{"formula": "elemental chlorine (Cl)", "sg": "Cmce, No. 64", "xc": "HSE06+D3", "electron effective mass [m_0]": 4.33}
{"formula": "AuTc(PO4)2", "sg": "P-1, No. 2", "xc": "r2SCAN", "electron effective mass [m_0]": 5.60}
{"formula": "cubic PSN", "xc": "r2SCAN", "electron effective mass [m_0]": 0.29}
{"formula": "Zn3Se2Te", "sg": "I-4m2", "case": "+2% uniaxial strain along [100]", "xc": "WC+SOC", "electron effective mass [m_0]": 0.07}
{"formula": "LuTiO3Cl", "sg": "C2/m, No. 12", "xc": "r2SCAN", "electron effective mass [m_0]": 5.90}
{"formula": "SrCaO2", "sg": "R-3m", "case": "1 + 1 superlattice", "xc": "AM05", "electron effective mass [m_0]": 0.53}
{"formula": "CsCaIBr2", "sg": "I4/mcm, No. 140", "xc": "r2SCAN+rVV10", "electron effective mass [m_0]": 1.00}
{"formula": "K2IBr3", "sg": "C2/m", "xc": "PBEsol", "electron effective mass [m_0]": 0.73}
{"formula": "YSc2In2N5", "sg": "Cm, No. 8", "xc": "r2SCAN+D3(BJ)", "electron effective mass [m_0]": 0.48}
{"formula": "RaU2O7", "sg": "I41/amd, No. 141", "xc": "r2SCAN", "electron effective mass [m_0]": 15.00}
{"formula": "cesium hydroselenide (CsSeH)", "sg": "P21/m, No. 11", "xc": "r2SCAN+rVV10", "electron effective mass [m_0]": 0.42}
{"formula": "C13H10N4S5", "sg": "C2, No. 5", "xc": "r2SCAN+D3(BJ)", "remark": "doubtful", "electron effective mass [m_0]": 2.95}
{"formula": "ordered Sn0.1Ge0.3Si0.6", "sg": "R3m, No. 160", "xc": "HSE06", "electron effective mass [m_0]": 0.27}
{"formula": "naphthalene (C10H8)", "xc": "r2SCAN+D3(BJ)", "electron effective mass [m_0]": 3.47}
{"formula": "Li4CoFe3(PO4)4", "sg": "Pm", "xc": "r2SCAN+U", "electron effective mass [m_0]": 42.00}
{"formula": "LiYNiSn", "sg": "F-43m, No. 216", "xc": "PBEsol+SOC", "electron effective mass [m_0]": 0.80}